DFT results

crystal  symmetry  method  result
cubic RuPtP  #216  r2SCAN meta-GGA  unit cell volume (12 atoms) 173.1 Å³
Nb6GePt  Pm-3  r2SCAN meta-GGA  unit cell volume 137.5 Å³; number of atoms in the cell 8; volume per atom 17.19 Å³